r²SCAN predicts that Y6GaS5 (yttrium gallium sulfide) (C2/m, #12) has an unscreened plasma energy of the conduction electrons of 4.32 eV, a minimum unscreened plasma energy over polarizations of 4.21 eV, a lowest-energy plasmon of 17.34 eV, a plasmonic figure of merit −ε′/ε″ at 633 nm of 0.08, a total solar absorptance of an opaque surface of 51 % and a daylight transmittance of a 10 nm film of 51 %.
r²SCAN gives intermetallic Ti2Zn (Cmcm, #63) an unscreened plasma energy of the conduction electrons of 2.88 eV, a minimum unscreened plasma energy over polarizations of 1.44 eV, a lowest-energy plasmon of 15.71 eV, a total solar absorptance of an opaque surface of 43 %, a daylight transmittance of a 10 nm film of 20 % and a width of the hyperbolic region of 0.00 eV.
r²SCAN gives intermetallic Y3RuIr2 (P-3m1, #164) an unscreened plasma energy of the conduction electrons of 5.82 eV, a lowest-energy plasmon of 11.25 eV, a plasmonic figure of merit −ε′/ε″ at 633 nm of 0.69, a total solar absorptance of an opaque surface of 38 %, a daylight transmittance of a 10 nm film of 45 % and a width of the hyperbolic region of 0.00 eV.
r²SCAN predicts that intermetallic Y3Ni3In (Cmcm, #63) has an unscreened plasma energy of the conduction electrons of 2.90 eV, a minimum unscreened plasma energy over polarizations of 2.28 eV, a lowest-energy plasmon of 13.17 eV, a plasmonic figure of merit −ε′/ε″ at 633 nm of 0.19, a total solar absorptance of an opaque surface of 40 % and a daylight transmittance of a 10 nm film of 26 %.
r²SCAN predicts that TiAl2Ge (titanium aluminum germanide) (I4/mmm, #139) has an unscreened plasma energy of the conduction electrons of 3.51 eV, a minimum unscreened plasma energy over polarizations of 3.35 eV, a lowest-energy plasmon of 17.54 eV, a total solar absorptance of an opaque surface of 42 %, a daylight transmittance of a 10 nm film of 14 % and a width of the hyperbolic region of 0.00 eV.
r²SCAN gives intermetallic YScRhCu (F-43m, #216) an unscreened plasma energy of the conduction electrons of 5.51 eV, a lowest-energy plasmon of 12.18 eV, a plasmonic figure of merit −ε′/ε″ at 633 nm of 0.12, a total solar absorptance of an opaque surface of 40 %, a daylight transmittance of a 10 nm film of 41 % and an average imaginary part of the interband relative permittivity (800–2500 nm) of 23.
r²SCAN predicts that intermetallic Zr3TcZn2 (P4/mmm, #123) has an unscreened plasma energy of the conduction electrons of 3.45 eV, a minimum unscreened plasma energy over polarizations of 2.33 eV, a lowest-energy plasmon of 15.20 eV, a total solar absorptance of an opaque surface of 46 %, a daylight transmittance of a 10 nm film of 19 % and a width of the hyperbolic region of 0.00 eV.
r²SCAN predicts that La2MgSn2 (P4/mbm) has an unscreened plasma energy of the conduction electrons of 2.23 eV, a minimum unscreened plasma energy over polarizations of 2.10 eV, a lowest-energy plasmon of 12.43 eV, a total solar absorptance of an opaque surface of 51 %, a daylight transmittance of a 10 nm film of 24 % and a width of the hyperbolic region of 0.00 eV.
r²SCAN gives Li9Ge4 (Cmcm) an unscreened plasma energy of the conduction electrons of 3.82 eV, a minimum unscreened plasma energy over polarizations of 3.31 eV, a lowest-energy plasmon of 13.39 eV, a total solar absorptance of an opaque surface of 53 % and a width of the hyperbolic region of 0.00 eV.
r²SCAN predicts that intermetallic ScAg2Al (Fm-3m, #225) has an unscreened plasma energy of the conduction electrons of 4.83 eV, a lowest-energy plasmon of 12.52 eV, a plasmonic figure of merit −ε′/ε″ at 633 nm of 0.40, a total solar absorptance of an opaque surface of 46 %, a daylight transmittance of a 10 nm film of 39 % and an average imaginary part of the interband relative permittivity (800–2500 nm) of 19.
r²SCAN predicts that ScZrAu2Zn2 (P-3m1) has an unscreened plasma energy of the conduction electrons of 4.78 eV, a minimum unscreened plasma energy over polarizations of 4.26 eV, a lowest-energy plasmon of 12.74 eV, a plasmonic figure of merit −ε′/ε″ at 633 nm of 0.07, a total solar absorptance of an opaque surface of 41 % and a daylight transmittance of a 10 nm film of 27 %.
r²SCAN gives intermetallic YPtIn (P-62m, #189) an unscreened plasma energy of the conduction electrons of 3.94 eV, a minimum unscreened plasma energy over polarizations of 3.18 eV, a lowest-energy plasmon of 13.93 eV, a total solar absorptance of an opaque surface of 46 %, a daylight transmittance of a 10 nm film of 25 % and a width of the hyperbolic region of 0.00 eV.